Computed values

We ran r²SCAN on SrPd3Sb2 (space group C2/m) and found that its states at the Fermi level is 0.45 per eV per atom.